Simulation summary

K2Sc2HfTe6 in C2/m by r2SCAN+rVV10 → electric field gradient Vzz at K -1.13 ×10²¹ V/m², ηQ(K) 0.02, size of the K NMR quadrupolar coupling CQ 1.64 MHz, maximum potassium nuclear quadrupole resonance (NQR) frequency 0.822 MHz, electric field gradient Vzz at Sc -0.71 ×10²¹ V/m², ηQ(Sc) 0.18
Ca2Pd4Ga5 in Fmmm by DFT-r2SCAN → imaginary part of the interband dielectric function at 3 eV 9.1, imaginary part of the interband dielectric function at 5 eV 6.3
MgBeSe2 in I-42d, substitutional arsenic on the selenium site (As_Se) by r2SCAN, against HSE06's band edges → donor ionisation energy (EC − ED) 2.86 eV, acceptor transition level relative to the valence band maximum 1.42 eV, min(ET − EV, EC − ET) for the deepest defect level 1.42 eV
In2TeS5 in P1, holes by r2SCAN+SOC → thermopower at 600 K for a doping level of 1e+18 cm⁻³ 773 μV K⁻¹, thermopower at 600 K for a doping level of 1e+19 cm⁻³ 575 μV K⁻¹, thermopower at 600 K for a doping level of 1e+20 cm⁻³ 376 μV K⁻¹, thermopower at 600 K for a doping level of 1e+21 cm⁻³ 178 μV K⁻¹
MoFeNi in C2/m by DFT-r2SCAN → ⟨q_Bader⟩(Mo) 0.39 e, ⟨q_Bader⟩(Fe) 0.03 e, ⟨q_Bader⟩(Ni) -0.42 e
L10 silver antimony telluride by r2SCAN+rVV10 → unscreened Drude ħω_p 4.54 eV, lowest unscreened intraband plasma energy over electric-field directions 3.83 eV, plasmonic quality factor −ε1/ε2 at 633 nm 2.2, αs (opaque sample) 22 %, visible light transmission (VLT) through a 10 nm film 38 %, absorptive part ε2 of the interband dielectric function averaged from 800 to 2500 nm 78
V12Rh3Ga in Pmmm by DFT-r2SCAN → bulk modulus K 221 GPa
YNi4As2(100) in P4_2/mnm, terminated by a half-occupied layer of Y over Ni by DFT-r2SCAN → vacuum work function 2.96 eV